{"formula": "V2TaCrNb2C6", "sg": "C2", "xc": "MACE-MPA-0 (machine-learned potential)", "remark": "not the ground state", "formation energy per atom [eV/atom]": -0.41}
{"formula": "Ti4RhAg", "sg": "P4/mmm", "xc": "r2SCAN meta-GGA", "formation energy per atom [eV/atom]": -0.35}
{"formula": "Hf7Te", "sg": "Fm-3m", "xc": "MS2", "remark": "doubtful: it includes the strain energy of another functional's geometry", "formation energy per atom [eV/atom]": -0.12}
{"formula": "Fr5HBr4", "sg": "I4/m", "xc": "PET-MAD-S 1.6 (machine-learned potential)", "formation energy per atom [eV/atom]": -1.57}
{"formula": "Hf4Al2CN", "sg": "P-3m1", "xc": "r2SCAN meta-GGA", "formation energy per atom [eV/atom]": -0.97}
{"formula": "HfTaMoRu", "sg": "P4mm", "xc": "PBEsol+SOC", "remark": "doubtful: it includes the strain energy of another functional's geometry", "formation energy per atom [eV/atom]": -0.36}
{"formula": "Sc4IrZn3", "sg": "P4/mmm", "xc": "vdW-DF-cx", "remark": "doubtful: it includes the strain energy of another functional's geometry", "formation energy per atom [eV/atom]": -0.58}
{"formula": "Cd0.625Zn0.375S", "sg": "P63mc", "case": "random alloy", "xc": "r²SCAN+rVV10", "formation energy per atom [eV/atom]": -0.84}
{"formula": "AgCo7Ge8Te8", "sg": "P1", "xc": "r2SCAN meta-GGA", "formation energy per atom [eV/atom]": -0.06}
{"formula": "V2ReMn", "sg": "Fm-3m", "xc": "r2SCAN meta-GGA", "formation energy per atom [eV/atom]": -0.31}
{"formula": "LaNi4Ag", "sg": "F-43m", "xc": "PET-OMat-S (machine-learned potential)", "formation energy per atom [eV/atom]": -0.20}
{"formula": "PrScO3", "sg": "Pnma", "xc": "rev-vdW-DF2", "formation energy per atom [eV/atom]": -3.67}